{"formula": "ZrPdGa2", "sg": "P4/mmm", "xc": "DFT (r2SCAN)", "average QTAIM charge of Zr [e]": 1.49, "average QTAIM charge of Pd [e]": -0.95, "average QTAIM charge of Ga [e]": -0.27}
{"formula": "Cu4Au", "sg": "I4/m", "xc": "DFT (r2SCAN)", "average QTAIM charge of Cu [e]": 0.15, "average QTAIM charge of Au [e]": -0.59}
{"formula": "Y2ScPd", "sg": "P4/mmm", "xc": "DFT (r2SCAN)", "average QTAIM charge of Y [e]": 1.14, "average QTAIM charge of Pd [e]": -2.04}
{"formula": "Fr2SrF4", "sg": "I4/mmm", "xc": "DFT (r2SCAN)", "average QTAIM charge of Fr [e]": 0.92, "average QTAIM charge of Sr [e]": 1.69, "average QTAIM charge of F [e]": -0.88}
{"formula": "KPt2Te3", "sg": "R-3m", "xc": "r2SCAN+rVV10", "average QTAIM charge of K [e]": 0.81, "average QTAIM charge of Pt [e]": -0.48, "average QTAIM charge of Te [e]": 0.05}
{"formula": "Tl2BaTiS4", "sg": "Pmn21", "xc": "r2SCAN+rVV10", "average QTAIM charge of Tl [e]": 0.58, "average QTAIM charge of Ba [e]": 1.52, "average QTAIM charge of Ti [e]": 1.79, "average QTAIM charge of S [e]": -1.12}
{"formula": "Ni2TeSe", "sg": "Cm", "xc": "DFT (r2SCAN)", "average QTAIM charge of Ni [e]": 0.20, "average QTAIM charge of Te [e]": 0.05, "average QTAIM charge of Se [e]": -0.45}
{"formula": "CaScPt2Ga4", "sg": "Amm2", "xc": "DFT (r2SCAN)", "average QTAIM charge of Ca [e]": 1.37, "average QTAIM charge of Sc [e]": 1.62, "average QTAIM charge of Pt [e]": -1.63, "average QTAIM charge of Ga [e]": 0.07}
{"formula": "RbCrSnS4", "sg": "Pm", "xc": "r2SCAN+rVV10", "average QTAIM charge of Rb [e]": 0.84, "average QTAIM charge of Cr [e]": 1.43, "average QTAIM charge of Sn [e]": 1.71, "average QTAIM charge of S [e]": -0.99}
{"formula": "K3TlPa2Te6", "sg": "C2/m", "xc": "r2SCAN+rVV10", "average QTAIM charge of K [e]": 0.80, "average QTAIM charge of Tl [e]": 0.43, "average QTAIM charge of Pa [e]": 1.91, "average QTAIM charge of Te [e]": -1.11}
{"formula": "Sr4InN", "sg": "Cmcm", "xc": "r2SCAN+rVV10", "average QTAIM charge of Sr [e]": 1.18, "average QTAIM charge of In [e]": -2.68, "average QTAIM charge of N [e]": -2.05}
{"formula": "Mn3Ni12Si", "sg": "P4/mmm", "xc": "DFT (r2SCAN)", "average QTAIM charge of Mn [e]": 0.68, "average QTAIM charge of Ni [e]": -0.21, "average QTAIM charge of Si [e]": 0.42}
{"formula": "V4Rh4Pt5", "sg": "I4/m", "xc": "DFT (r2SCAN)", "average QTAIM charge of V [e]": 1.28, "average QTAIM charge of Rh [e]": -0.42, "average QTAIM charge of Pt [e]": -0.70}
{"formula": "La2Pt6Sb", "sg": "C2/m", "xc": "DFT (r2SCAN)", "average QTAIM charge of La [e]": 1.67, "average QTAIM charge of Pt [e]": -0.65, "average QTAIM charge of Sb [e]": 0.57}
{"formula": "Ag8AlSn2", "sg": "P-1", "xc": "DFT (r2SCAN)", "average QTAIM charge of Ag [e]": -0.16, "average QTAIM charge of Al [e]": 0.86, "average QTAIM charge of Sn [e]": 0.19}
{"formula": "CaMnO3", "sg": "Imma", "xc": "r2SCAN+U", "average QTAIM charge of Ca [e]": 1.61, "average QTAIM charge of Mn [e]": 2.03, "average QTAIM charge of O [e]": -1.21}